crystal & symmetry & method & plasma energy [eV] & vF,rms [×10⁵ m/s] & bulk resistivity × electron mean free path [×10⁻¹⁶ Ω m²] & lowest plasma frequency ωp [eV] & largest principal plasma frequency [eV] & ρλ product along the best axis [×10⁻¹⁶ Ω m²] \\
\hline
Ba8Ge2P & C2/m & DFT (r2SCAN) & 1.22 & 2.70 & 94.4 & 0.88 & 1.50 & 68.7 \\
Al4MgLa & P6/mmm & DFT (r2SCAN) & 4.38 & 6.44 & 17.9 & 2.34 & 5.10 & 13.5 \\
PdCaSb & Pnma & DFT (r2SCAN) & 3.74 & 5.21 & 19.1 & 3.00 & 4.65 & 12.0 \\
NiPt2Ge & I4/mcm & DFT (r2SCAN) & 1.60 & 2.66 & 55.9 & 1.33 & 1.72 & 47.6 \\
La3Rh4Ga2Si2 & Immm & DFT (r2SCAN) & 3.34 & 3.86 & 18.4 & 2.58 & 3.75 & 14.5 \\
Au4RhBa8 & R-3m & DFT (r2SCAN) & 2.11 & 3.23 & 39.4 & 1.95 & 2.40 & 31.9 \\
CuCoMg & Imma & DFT (r2SCAN) & 2.43 & 2.37 & 22.0 & 1.70 & 3.02 & 15.3 \\
Ca2Pd3Ge4Si & P-4m2 & DFT (r2SCAN) & 4.34 & 6.11 & 17.0 & 2.93 & 4.90 & 13.9 \\
Ni4Mg4Y3 & Immm & DFT (r2SCAN) & 3.39 & 3.63 & 16.5 & 2.68 & 3.98 & 12.4 \\
TaCrGaC & P63mc & DFT (r2SCAN) & 2.65 & 3.37 & 25.9 & 0.97 & 3.18 & 18.6 \\
MgAgZn & Imma & DFT (r2SCAN) & 6.51 & 10.4 & 13.1 & 5.93 & 6.95 & 11.4 \\
Pt2Ba2Ge & C2/c & DFT (r2SCAN) & 2.08 & 3.07 & 38.7 & 1.47 & 2.75 & 24.6 \\
Co3In2S2 & R-3m & DFT (r2SCAN) & 0.57 & 1.96 & 384 & 0.55 & 0.62 & 355 \\
La4As3 & R-3m & r²SCAN+rVV10 & 1.84 & 3.06 & 48.1 & 1.36 & 2.04 & 39.5 \\
ZnNbTi & C2/m & DFT (r2SCAN) & 3.67 & 3.71 & 14.8 & 2.52 & 4.96 & 9.09 \\
AuNb4C3 & P6_3/mmc & DFT (r2SCAN) & 3.85 & 3.96 & 14.2 & 2.73 & 4.30 & 11.6 \\